Simulation summary

When ZrMoO4 (I41/amd) is calculated with r2SCAN+U, the average volume of zirconium atoms by Bader partitioning is 9.6 Å3, the average volume of molybdenum atoms by Bader partitioning is 10.5 Å3 and the average volume of oxygen atoms by Bader partitioning is 10.8 Å3. We ran HSE06 on Y3Sc2SiTe5 (C2/m) and found that its density of states N(E) averaged over approximately EF ± 0.4 eV is 0.251 states/eV per atom. When CaZn2O3 (Immm) is calculated with r²SCAN, the effective mass of electrons is 0.31 m_e. When CsV2WO8 (P-3m1) is calculated with HSE06, the highest W on-site moment magnitude within atom-centered spheres is 0.27 Bohr magnetons and the highest V on-site moment magnitude within atom-centered spheres is 0.20 Bohr magnetons. When electrons in HgCd4S5 (R3m) is calculated with HSE06 + spin-orbit coupling, the Seebeck coefficient at 300 K and a carrier concentration of 1e+18 cm⁻³ is -253 μV/K, the Seebeck coefficient at 300 K and a carrier concentration of 1e+19 cm⁻³ is -94 μV/K and the Seebeck coefficient at 300 K and a carrier concentration of 1e+20 cm⁻³ is -24 μV/K. When Mg2GaO2(BO3) (Pbam) is calculated with r²SCAN, the closest B–O contact distance is 1.37 Å, the closest Ga–O contact distance is 1.93 Å and the closest Mg–O contact distance is 1.97 Å. We ran r²SCAN on a dilute W solute in Hf8C4N (R-3m) and found that its enthalpy of solution of W is 1.21 eV, its enthalpy of solution of W at saturation is 1.41 eV and its W solute misfit volume ΔV is -5.6 Å3. When Cu2InAlTe4 (I-42m) (T = 600 K) is calculated with r2SCAN+rVV10, the frequency at 50% cumulative lattice thermal conductivity for 100 nm grains is 39 1/cm and the frequency at 90% cumulative lattice thermal conductivity for 100 nm grains is 90 1/cm. We ran PBEsol on the wurtzite cadmium monoxide(11-20) surface (P63mc) (14.5-Å-thick slab) and found that its surface ionisation energy is 5.9 eV. When BiMnO(AsO4) (P-1) is calculated with r2SCAN+U, the net magnetic moment μ is 0.0 Bohr magnetons per atom. When CoPt3Cu2 (Cmmm) is calculated with r²SCAN, the net magnetic moment μ is 0.0 Bohr magnetons per atom. When CaSiSeO6 (P312) (keeping the CaGeSeO6 lattice) is calculated with HSE06 (remark: without LO-TO splitting), the highest optical phonon frequency at Γ is 777 1/cm.